According to HSE, interstitial H in θ-Al2O3 [C2/m] has a transition level above valence band (+1/-1) of 4.34 eV and a transition level below conduction band (+1/-1) of 2.23 eV.